First-principles data

| Compound | Space group | Theory | Result |
|---|---|---|---|
| PdCrTe2 | P-3m1 | r2SCAN meta-GGA | unit-cell volume (Z = 1) 88.24 Å³ |
| face-centered cubic Ru | - | EAM (force field) | unit-cell volume (4 atoms) 57.25 Å³; volume per atom 14.31 Å³ |
| Cd2CuO4Zn | No. 6 | DFT (PBE) | unit-cell volume (8 atoms) 114.1 Å³; volume per atom 14.27 Å³ |
| BaCaO6ScTa | No. 216 | DFT-LDA | unit-cell volume (Z = 4) 515.7 Å³; volume per atom 12.89 Å³ |